DFT results

Q: What does r²SCAN+rVV10 give for the cubic SiC2N4(111)/orthorhombic FeP2(010) interface?
A: The shortest distance across is 1.67 Å.

Q: What does r²SCAN+rVV10 give for the orthorhombic Co2Si(100)/cubic C(100) interface?
A: The shortest distance across is 1.89 Å and the interface dipole is -1.36 eV.